Calculated properties

GaMgF$_5$ in C222$_1$, No. 20
functional: HSE06
calculated bandgap: 8.34 eV

Ag2CuSbSe4 in I-42m
functional: r2SCAN
calculated bandgap: 0.00 eV

ZrTe$_{0.125}$O$_{1.875}$ in P2$_1$/c, No. 14, random alloy
functional: HSE06
remark: The cell didn't keep the structure that is given, since its atoms moved up to 1.7 Å from their sites, so its values are those of a distorted form
calculated bandgap: 3.49 eV

LiGaSTe in Cc
functional: LAK
calculated bandgap: 2.84 eV